Computed values

crystal; space group; system; method; remark; result; measured
Cs4Na4PoTe3; I4mm; -; DFT-PBEsol; without LO-TO splitting; maximum zone-center phonon frequency (no LO-TO splitting) 177 cm^-1; -
ErHPo; P-6m2; -; r2SCAN shifted to the HSE06 gap; -; "refractive index in the long-wavelength limit 3.20; optical dielectric constant 10.2; n at 589 nm 3.70; birefringence in the long-wavelength limit 0.216; birefringence at 589 nm 0.235; direct optical absorption onset E_onset at 1 μm⁻¹ 2.23 eV"; -
Ni2PdZn3; P4/mmm; -; DFT-r2SCAN; -; "interband ε2 at 0.5 eV 30; interband ε2 at 0.75 eV 24; interband ε2 at 1 eV 19; interband ε2 at 1.25 eV 20; interband ε2 at 1.5 eV 18; interband ε2 at 2 eV 13"; -
Ga6NP4As; R3; -; GFN1-xTB (tight binding); -; incompressibility 68 GPa; -
Ba3Al2F12; Pnnm; at 300 K; DFT-r2SCAN; -; "percentage ratio of third-order to harmonic forces under classical thermal sampling 16; % of heat-carrying phonon scattering from 4ph processes 15; Wigner coherence term as a percentage of total κL 48"; -
C2H6I5SeTa; Cmc21; -; PET-OMat-S+D3(BJ) (machine-learned potential); -; lowest zone-center optical phonon frequency (negative if imaginary) 16.29 cm^-1; -
anatase-type SnO2; -; -; HSE06+BSE; -; BSE refractive index at 589 nm 2.000; SnO2 (tetragonal, P42/mnm): refractive index = 1.997 (293 K)
Nb4AlC2P; P-6m2; -; DFT-HSE06; -; calculated band gap 0.00 eV; -
FeTi2(PO4)3; R-3c; -; r2SCAN+U; the magnetic order is undecided; "maximum local moment m_max 3.58 μ_B; Js 0.26 T; min(E_non-FM) − EFM 0.0 meV per magnetic atom"; -
TiMoSn2S8; P2/m; -; DFT (LDA); -; density of states within about 0.4 eV of the Fermi energy 0.414 states/eV per atom; -
Au2Ag3; -; thin (0001)-oriented layer, about 12 Å thick ({111} on the underlying cubic axes); DFT-HSE06; doubtful; workfunction 4.58 eV; -
Tb6OsI10; P-1; -; r2SCAN+rVV10; -; "average frequency weighted by the Tb partial VDOS 100 cm^-1; average frequency weighted by the Os partial VDOS 141 cm^-1; average frequency weighted by the I partial VDOS 78 cm^-1"; -
MoVSe4; P-6m2; -; r2SCAN+rVV10; without LO-TO splitting; maximum zone-center phonon frequency (no LO-TO splitting) 359 cm^-1; -
Sm8Sb3O8(401) slab; C2/m; -; DFT-r2SCAN; -; workfunction 3.03 eV; -
TiSnPtS6; R3; at 4 GPa; r2SCAN+D3(BJ); -; relative change in volume ΔV/V0 -8.860 %; -
Ba3GdRe2O9; P6_3/mmc; -; DFT-r2SCAN; may be too low, without LO-TO splitting; upper limit of the phonon spectrum 798 cm^-1; -
Y4FePd; C2/c; -; DFT-r2SCAN; -; "NN Y–Fe separation 2.84 angstrom; NN Y–Pd separation 2.91 angstrom"; -
PbCl2-type BaF2; -; -; DFT-r2SCAN; -; "b-axis hole effective mass 4.9 mₑ; hole effective mass along the c axis 5.5 mₑ; hole effective mass along a 7.2 mₑ"; -
CsRb2K3TeS2Se3; P1; -; DFT-PBEsol; -; atomic volume 36.5 A^3/atom; -
CaSn2S3; I4/mmm; electrons; r2SCAN + SOC; The undoped crystal's own electrons and holes change the coefficient by 10 μV/K or more up to 10¹⁹ per cm³ at 600 K and up to 10¹⁹ at 900 K, and the second set's often at heavier doping and lower temperature too. Those values, of which some even have their sign reversed, hang on the gap, and on giving electrons and holes the same relaxation time. r2SCAN usually makes a gap too narrow. HSE06 gives these bands a gap of 0.47 eV; peak thermoelectric power factor per relaxation time at 900 K for a thermopower magnitude of 100 μV/K or more 38 ×10¹⁰ W/(m K² s); -
cubic struvite analogue CsMgAsO4·6H2O; -; -; DFT-r2SCAN; signs depend on the cell's orientation; second-order nonlinear coefficient d14 0.87 pm/V; -
I4/mmm WSi2(110) on F-43m AlSb(111)B, fit 3; -; -; r2SCAN+rVV10; this method failed a lab check: work of separation; work of separation 1.89 J m-2; -
Cd4Te3Se; R3m; substitutional fluorine impurity at the selenium site; r2SCAN+rVV10 with HSE06 band edges; -; "(1+/1-) transition level above the valence band 1.05 eV; (1+/1-) transition level below the conduction band 0.14 eV"; -
CrRu2Ir5; Fmm2; -; DFT-r2SCAN; -; DOS(EF) 0.94 per eV per atom; -
V2GaC; P63/mmc; +3.6% uniaxial strain along [11-20], other dimensions held; DFT-HSE06; -; calculated band gap 0.00 eV; -
TbAl3(BO3)4; R32; -; DFT-r2SCAN; signs depend on the cell's orientation; "electrooptic constant r11 -1.42 pm/V; electrooptic constant r41 -0.12 pm/V"; -
Ca3Cu2O4Cl2; I4/mmm; -; DFT-r2SCAN; -; calculated smallest direct band-gap energy Eg,dir 1.31 eV; -
SmAgO2; R-3m; -; TASK; 4f levels left out; excess of the minimum direct energy gap over Eg (DFT, TASK functional) 0.71 eV; -
TiN(001) on BN(0001) (layered boron nitride structure); -; -; r2SCAN+rVV10 with HSE06 band edges; -; n-SBH 1.49 eV; -
Mg3FeAl8Si10O36; C2; -; r2SCAN+U; -; atomic volume 13.5 A^3/atom; -
monoclinic HfZrO4(001) [ferroelectric hafnia (100)] with a monoclinic NbSe3(001) overlayer; -; -; r2SCAN+rVV10; -; "minimum interfacial distance 2.65 angstrom; interfacial dipole energy -0.70 eV"; -
SrAg2SiS4; I222; substitutional cadmium impurity at the silver site, in the growth that favours it most; r2SCAN with HSE06 band edges; -; "defect formation energy at the valence band maximum (q = +1) 0.60 eV; defect formation energy at the valence band maximum (q = -1) 2.84 eV"; -